r2SCAN predicts that rhombohedral LuMg2RuO6 in R3, #146 has a magnetic moment of 0.00 μB/formula unit.
r2SCAN+rVV10 gives orthorhombic CuCd3AlTe5 in C2221, #20 a magnetic moment of 0.00 μB/formula unit.
r2SCAN gives hexagonal RhPdSi in P-62m, #189 a magnetic moment of 0.00 μB/formula unit.
HSE06 predicts that orthorhombic ZnInVO4F2 in Pna21, #33 has a magnetic moment of 0.00 μB/formula unit.